{"compound": "amorphous Ni63Si20B17", "method": "r²SCAN", "remark": "a learned potential made the glass", "Kubo–Greenwood ρdc at 300 K [uOhm cm]": 167}
{"compound": "amorphous Zr₀.₅₉B₀.₂₅Ti₀.₁₆ alloy", "method": "r²SCAN", "remark": "a learned potential made the glass", "Kubo–Greenwood ρdc at 300 K [uOhm cm]": 186}
{"compound": "amorphous W₀.₆₂Ta₀.₂₇Ni₀.₁₁ alloy", "method": "r²SCAN", "remark": "a learned potential made the glass; some cells are partly ordered", "Kubo–Greenwood ρdc at 300 K [uOhm cm]": 140}
{"compound": "amorphous N50W36Si14", "method": "r²SCAN", "remark": "a learned potential made the glass", "Kubo–Greenwood ρdc at 300 K [uOhm cm]": 865}